DFT results

Within DFT-HSE06, the (10-10) surface of Nb2V3Fe in P63/mmc (12.9 Å film) (remark: doubtful: it includes the strain energy of another functional's geometry) is found to have a surface energy of 3.03 J/m2.

Within DFT-r2SCAN, the (010) surface of ZnGaON in Pmc21 (ending in O over Ga) is found to have a surface energy of 1.30 J/m2.

The (100) surface of PdBe₂Se₂S in P-4m2, No. 115 was studied in DFT-r2SCAN, where its surface energy equals 0.69 J/m2.

The (103) surface of CdSrCl₄ in I4₁/a, No. 88 was studied in DFT-r2SCAN, where its surface energy equals 0.30 J/m2.

The (100) surface of Ta8Pt in I4/mmm (19.2 Å film) was studied in HSE12s (remark: doubtful: it includes the strain energy of another functional's geometry), where its surface energy equals 3.43 J/m2.

The (100) surface of Rh4Zn3Sb in I4/mmm (6.5 Å film) was studied in DFT-r2SCAN, where its surface energy equals 1.56 J/m2.

The (010) surface of BaMo₂O₁₆P₄ in P2₁/c, No. 14 (terminated by half a layer of O over half a layer of O, MoP, O, O, O, O, P, O, O, Ba, O, O, P, O, O, O, O, MoP, 2 O, 2 O and MoP) was studied in r2SCAN+U, where its surface energy equals 1.24 J/m2.

The (010) surface of Sn₃Sr₇O₂ in Cmmm, No. 65 was studied in DFT-r2SCAN, where its surface energy equals 0.37 J/m2.

Within DFT-r2SCAN, the (104) surface of Pd₄Mg₃Si in P4/mmm, No. 123 is found to have a surface energy of 1.08 J/m2.

The (114) surface of In₂CuSm in I4/mmm, No. 139 was studied in DFT-r2SCAN, where its surface energy equals 1.05 J/m2.

Within r2SCAN+rVV10, the (0001) surface of WTe₂ in R-3m, No. 166 is found to have a surface energy of 0.20 J/m2.

Within DFT-PBEsol, the (010) surface of Co₃Si in Cmcm, No. 63 (3.7 Å thick film) is found to have a surface energy of 2.83 J/m2.